With DFT (r2SCAN), we obtain for KAlO<sub>2</sub> (Fd-3m) a nearest neighbours (Al–O) of 1.73 Å and a nearest neighbours (K–O) of 3.31 Å.

Calculations on Pt<sub>2</sub>InGa (P4/mmm) with DFT (r2SCAN) yield a density of 14.67 g/cm³, a mean distance to the nearest neighbour of 2.708 Å, a lattice constant a of 3.090 Å, a lattice constant c of 6.812 Å and a mean distance from the Pt site to its 13 nearest neighbours of 2.887 Å.

Calculations on CdZn<sub>4</sub>S<sub>2</sub>Se<sub>3</sub> (Imm2) with r2SCAN+rVV10 yield a hole mass (harmonic mean over directions) of 0.350 m_e.

Calculations on Ba2ZnGe3 (Fmmm) with DFT (r2SCAN) yield an interband ε2 (3 eV) of 11 and an interband ε2 (5 eV) of 6.7.

Calculations on Y<sub>2</sub>Pt<sub>2</sub>Bi (P4/mbm) with DFT (r2SCAN) yield a width of hyperbolic range of 0.00 eV and a mean interband ε2 from 800 to 2500 nm of 29.

With DFT (r2SCAN), we obtain for Y<sub>3</sub>P<sub>2</sub>Se (Immm) a colour CIELAB (L*) of 58, a colour CIELAB (a*) of 0.00, a colour CIELAB (b*) of -6 and a colour CIELAB (C*) of 6.

With vdW-DF2, we obtain for LiNCO (R3m) (remark: without LO-TO splitting) a highest zone-center phonon of 2218 cm⁻¹.

With TM, we obtain for D022 VNi3 (I4/mmm) a density of states within about 0.2 eV of the Fermi level of 0.642 states/eV per atom and a mean Fermi velocity of 2.771 10⁵ m/s.

With DFT (r2SCAN), we obtain for PbBi2Nb2O9 (Cmc21) an electronic permittivity of 5.83, an ionic permittivity of 78.8, a refractive index of 2.41, a birefringence of 0.060, a reflectance below the gap of 0.172 and an electronic polarisability of 29.1 Å³ per formula unit.

With DFT (r2SCAN), we obtain for Sc<sub>5</sub>Ir<sub>4</sub>Pd (P4/mmm) a wavelength (dip in reflectance) of 410 nm and a reflectance (dip in reflectance) of 30 %.

Calculations on BaErAgSe3 (Cmcm) with r2SCAN+rVV10 yield an electron effective mass of 0.64 electron masses.

Calculations on PdSn(101) surface (Pnma) (Pd-terminated, with PdSn beneath) with DFT (r2SCAN) yield an outer atoms move out from slab middle (Pd) of -0.19 Å.